Crystal  Symmetry  Theory  Volume of the conventional unit cell [Å³]  Number of formula units Z
In5N2As2Sb  Cm  r2SCAN meta-GGA  468.1  2